Simulation summary

Task: estimate the r2SCAN meta-GGA result for DyAl2 in Fd-3m.
Answer: cell volume (24 atoms) 479.5 Å³ and volume per atom 19.98 Å³

Task: estimate the r2SCAN meta-GGA result for cubic Ba$_3$Ca in No. 225.
Answer: cell volume (16 atoms) 940.7 Å³

Task: estimate the MS0 result for tetragonal CrRh$_2$Sn in No. 139.
Answer: cell volume (8 atoms) 118.6 Å³

Task: estimate the r2SCAN meta-GGA result for monoclinic Ca$_3$Hf$_4$LaO$_{12}$ in No. 6.
Answer: cell volume (Z = 1) 259.8 Å³

Q: What does DFT-LDA give for ZrTiAg8 in C2/m?
A: The cell volume is 329.4 Å³, the number of formula units Z is 2 and the volume per atom is 16.47 Å³.

Task: estimate the PET-MAD-S 1.6 (machine-learned potential) result for BaSrTi2O6 in Fm-3m.
Answer: cell volume (40 atoms) 494.1 Å³ and volume per atom 12.35 Å³

Task: estimate the PET-MAD-S 1.6+D3(BJ) (machine-learned potential) result for smithsonite (ZnCO3) in R-3c.
Answer: cell volume (hexagonal axes) 277.7 Å³ and number of formula units Z 6

Q: What does HSE06 hybrid DFT give for monoclinic Na$_2$S$_3$Sb$_2$Se in No. 6?
A: The cell volume is 192.5 Å³ and the number of formula units Z is 1.

Q: What does revPBE give for YAl2N3 in P3m1?
A: The cell volume (6 atoms) is 79.20 Å³.

Task: estimate the DFT-LDA result for cubic InOSc$_3$ in No. 221.
Answer: cell volume (Z = 1) 82.11 Å³ and volume per atom 16.42 Å³

Task: estimate the r2SCAN meta-GGA result for Hf4CN in I-4m2.
Answer: cell volume 191.2 Å³ and number of formula units Z 2

Task: estimate the DFT (PBEsol) result for rhombohedral GeRu$_4$Si$_3$ in No. 146.
Answer: cell volume (hexagonal axes) 316.7 Å³ and number of formula units Z 3

Task: estimate the DFT (PBE) result for tetragonal KMgP in No. 129.
Answer: cell volume 152.2 Å³, number of formula units Z 2 and volume per atom 25.36 Å³

Q: What does DFT (PBEsol) give for tetragonal Cd$_4$S$_3$Te in No. 115?
A: The cell volume is 214.7 Å³ and the number of formula units Z is 1.

Q: What does r2SCAN+U give for monoclinic FMnMoNaO$_4$ in No. 15?
A: The cell volume (32 atoms) is 476.5 Å³.

Task: estimate the r2SCAN meta-GGA result for Ta4ReWMn2 in Pmm2.
Answer: cell volume 123.1 Å³ and number of atoms in the cell 8

Task: estimate the r2SCAN meta-GGA result for cubic AlCo$_4$Hf in No. 216.
Answer: cell volume (Z = 4) 307.2 Å³ and volume per atom 12.80 Å³

Task: estimate the DFT (PBEsol) result for cubic Al$_2$Pd in No. 225.
Answer: cell volume 204.1 Å³ and number of atoms in the cell 12

Task: estimate the DFT (PBE) result for orthorhombic H$_2$Si$_3$ in No. 53.
Answer: cell volume (20 atoms) 374.6 Å³ and volume per atom 18.73 Å³

Task: estimate the r2SCAN meta-GGA result for orthorhombic BiIn$_2$IrO$_8$ in No. 65 (remark: not the ground state).
Answer: cell volume 304.2 Å³ and number of formula units Z 2

Q: What does r2SCAN meta-GGA give for Ti6Ga2N in I4/mmm?
A: The cell volume is 266.6 Å³, the number of formula units Z is 2 and the volume per atom is 14.81 Å³.

Q: What does r2SCAN meta-GGA give for orthorhombic Mg$_5$NdPt$_3$ in No. 38?
A: The cell volume (18 atoms) is 355.1 Å³.

Q: What does r2SCAN meta-GGA give for TiCoNi2 in Cmcm?
A: The cell volume (32 atoms) is 366.4 Å³.

Task: estimate the r2SCAN meta-GGA result for CuInTiS4 in Imma.
Answer: cell volume 543.8 Å³, number of formula units Z 4 and volume per atom 19.42 Å³